Simulation summary

CdS (P6₃mc), In replacing Cd (In_Cd), 2b position, (x, y, z) = (1/3, 2/3, 0.17), growth chemical potentials giving the defect its lowest E_form; r2SCAN+rVV10 with HSE06 band edges; formation energy with Fermi level at valence band top (charge +1): -1.66 eV; formation energy with Fermi level at valence band top (charge 0): 0.48 eV
Bi₂MnO₆Zn (R3); hybrid DFT (HSE06); lattice constant a: 5.534 Å; lattice constant c: 13.73 Å
ZnB3O4(OH)3 (P21/c); DFT (r2SCAN); electrons per atom (filled shells, O 2p): 5.0; band centre from the valence band top (filled shells, O 2p): -3.43 eV
CuGaMgTe₃ (Cm); DFT (r2SCAN); shear modulus (Hill average): 20.38 GPa; Young's modulus (Hill average): 53.45 GPa; Poisson's ratio (Hill average): 0.311; longitudinal speed of sound in a polycrystal: 3.827 km/s; transverse speed of sound in a polycrystal: 2.004 km/s
NiGeAs4 (P21/c); DFT (r2SCAN); resistivity times mean free path along worst axis: 40.4 ×10⁻¹⁶ Ω m²
F₂Fr₃I (Immm); r2SCAN+rVV10; energy of formation: -2.4 eV/atom
Co₄Pt₃ (I4/mmm); DFT (r2SCAN); volume: 13 Å³/atom
ordered Cd₀.₇₅Hg₀.₂₅SnS (Cm), uniaxial [001] strain of -1%; DFT-PBEsol; lattice constant a: 11.99 Å; lattice constant b: 7.956 Å; lattice constant c: 7.155 Å; density: 6.550 g/cm³; mean distance to the nearest neighbour: 2.670 Å; shortest distance from Cd to its first shell of neighbours: 2.685 Å
Al₄GaNi (I4₁/amd); DFT (r2SCAN); plasma frequency: 5.68 eV; rms Fermi velocity: 9.33 ×10⁵ m/s; resistivity times mean free path: 15.8 ×10⁻¹⁶ Ω m²; lowest plasma frequency: 5.64 eV; highest plasma frequency: 5.75 eV; resistivity times mean free path along best axis: 15.6 ×10⁻¹⁶ Ω m²
ordered AgInSe₀.₅S₁.₅ (C2), Sn replacing In (Sn_In), at the allowed chemical potentials that minimize its formation energy; r2SCAN+rVV10 with HSE06 band edges (remark: further charges may be stable); formation energy with Fermi level in mid gap: 0.30 eV
Al₈MgNi₆ (R3̄); DFT (r2SCAN); absorption of a small sphere in water (400 to 700 nm): 18 μm²/μm³; absorption of a small sphere in water (700 to 1350 nm): 8.4 μm²/μm³
B₄Fe₃W (Pc); DFT-PBEsol; energy of formation: -0.4 eV/atom
Al₃B₄ErO₁₂ (R32), 600 K; DFT (r2SCAN); median free path (heat carriers): 7.6 nm; median speed (heat carriers): 3.1 km/s; median lifetime (heat carriers): 2.2 ps
N₄NiWZr (P2/c); DFT (r2SCAN); calculated band gap: 0.4 eV
Be₃MgS₃Se (P3m1); SevenNet-0+D3(BJ) (machine-learned potential); volume: 16 Å³/atom
C₆Cr₂₁Fe₂ (Fm3̄m); DFT (r2SCAN); elastic constant (C11): 405 GPa; elastic constant (C12): 153 GPa; elastic constant (C44): 150 GPa